{"formula": "Se_P at the TiN(001)/InP(001) interface", "case": "1.43×10¹⁴ cm⁻²", "xc": "DFT-HSE06", "remark": "a lone dopant may differ; an idealized interface; the same calculation in r2SCAN failed its lab check on Si and Ge", "substitutional impurity energy on the phosphorus site in the bulk region of InP, referenced to the principal interface site [eV]": 1.37, "relative energy (substituting for P in atomic layer 3 of InP, vs. main interface site) [eV]": 0.88, "energy with respect to the main interfacial site when replacing phosphorus in the first atomic layer of InP [eV]": 0.00}
{"formula": "NiSi2(001) film on Si(001) substrate, Sc on the Ni site at the interface", "case": "1.69×10¹⁴ cm⁻²", "xc": "DFT-r2SCAN", "remark": "another sort of site lies lower; a lone dopant may differ; an idealized interface; this method failed its lab check", "substitutional impurity energy on the silicon site in the bulk region of NiSi2, referenced to the principal interface site [eV]": -0.28}
{"formula": "Al in place of Ge at the interface of NiGe(010) on Ge(001)", "case": "1.55×10¹⁴ per cm²", "xc": "DFT-HSE06", "remark": "a lone dopant may differ; an idealized interface; the same calculation in r2SCAN failed its lab check", "ΔE vs. main interface site (Ge site, Ge interior) [eV]": 1.28, "energy for Ge-site substitution in the third atomic layer of Ge with respect to the main interfacial site [eV]": 0.98, "relative energy (Ge site in the 2nd atomic layer of NiGe vs. main interface site) [eV]": 0.15, "relative energy (substituting for Ge in atomic layer 3 of NiGe, vs. main interface site) [eV]": 0.00, "substitutional impurity energy on the germanium site in the bulk region of NiGe, referenced to the principal interface site [eV]": 0.23}
{"formula": "P_Ge or P_Si at the Si0.5Ge0.5/Ge(001) heterointerface", "case": "1.55×10¹⁴ cm⁻²", "xc": "DFT-r2SCAN", "remark": "the alloy is an ordered stand-in", "relative energy (Ge site in the 2nd atomic layer of Si0.5Ge0.5 vs. main interface site) [eV]": 0.00, "substitutional impurity energy on the silicon site in the bulk region of Si0.5Ge0.5, referenced to the principal interface site [eV]": 0.03, "substitutional impurity energy on the germanium site in the bulk region of Si0.5Ge0.5, referenced to the principal interface site [eV]": -0.06}